tantalum diselenide (R-3m, no. 166) was studied in DFT-LDA, where its volume of the unit cell (hexagonal axes, Z = 3) equals 188.2 Å³. Mg3SnS2Te2 (P4/mmm) was studied in PET-OMat-S (machine-learned potential), where its cell volume (Z = 1) equals 197.1 Å³. Within r2SCAN meta-GGA, La5Se4S (I4/mmm, no. 139) is found to have a unit cell volume of 558.0 Å³, a number of formula units Z of 2 and a volume per atom of 27.90 Å³. Within r²SCAN+rVV10, Ga2Al2BSb5 (R3m, no. 160) is found to have a unit cell volume (hexagonal axes) of 800.4 Å³ and a number of atoms in the cell of 30. Within DFT (PBE), InGaAlN3 (P3m1, no. 156) is found to have a volume of the conventional unit cell (Z = 2) of 154.5 Å³. V4Si4O13 (P-1) was studied in r²SCAN+U, where its unit-cell volume equals 472.5 Å³, its number of atoms in the cell equals 42 and its volume per atom equals 11.25 Å³. Ba4AsTe2Br (I4/mmm, no. 139) was studied in DFT (PBEsol), where its unit cell volume (Z = 2) equals 634.4 Å³. DyCuGe (P63mc) was studied in DFT (PBE), where its unit cell volume (Z = 2) equals 114.3 Å³. Within PET-OMAD-S (machine-learned potential), Hg2Zn2Se3Te (R3m, no. 160) is found to have a cell volume V (hexagonal axes, 24 atoms) of 646.8 Å³. Pt5In (C2/m, no. 12) was studied in r2SCAN meta-GGA, where its unit cell volume equals 191.0 Å³ and its number of atoms in the cell equals 12. Cs2AuP (Cmcm) was studied in r2SCAN meta-GGA, where its cell volume V (16 atoms) equals 564.1 Å³. Within r²SCAN+D4, HfVI6 (P-31m, no. 162) is found to have a unit cell volume of 308.9 Å³ and a number of formula units Z of 1. Within HSE06 hybrid DFT, Hf3Ta2O11 (Pnna, no. 52) is found to have a conventional cell volume (64 atoms) of 782.7 Å³. Within PBEsol+U, tristrontium dibismuthide (P-3m1, no. 164) is found to have a cell volume (Z = 1) of 197.1 Å³. Within DFT-LDA, LaPt3B (P4mm, no. 99) is found to have a unit-cell volume (Z = 1) of 80.01 Å³. Within r2SCAN meta-GGA, Mn2FeS3 (P6_3/mcm, no. 193) is found to have a unit-cell volume of 195.7 Å³ and a number of atoms in the cell of 12. Within r2SCAN meta-GGA, CaPt5Si12 (C2/m, no. 12) is found to have a unit cell volume (Z = 4) of 1205 Å³. Hf10CrSb5 (I422, no. 97) was studied in r2SCAN meta-GGA, where its volume of the unit cell equals 674.6 Å³, its number of atoms in the cell equals 32 and its volume per atom equals 21.08 Å³. RhTe4 (P2_1/c, no. 14) was studied in r2SCAN meta-GGA, where its volume of the unit cell (10 atoms) equals 285.3 Å³. Mg2HfZrRh2Ga2 (P-4m2) was studied in DFT (PBEsol), where its unit cell volume (8 atoms) equals 135.2 Å³. NiPd2Te2 (Ibam) was studied in r2SCAN meta-GGA, where its conventional cell volume equals 373.6 Å³ and its number of formula units Z equals 4. HfTi3NbN5 (R3m, no. 160) was studied in SevenNet-0 (machine-learned potential), where its unit cell volume (hexagonal axes, Z = 3) equals 309.8 Å³. MgZn7O8 (P3m1) was studied in DFT-LDA, where its volume of the conventional unit cell equals 182.4 Å³ and its number of atoms in the cell equals 16. Within r2SCAN meta-GGA, CaMgPd (Pnma, no. 62) is found to have a volume of the conventional unit cell (Z = 4) of 268.2 Å³.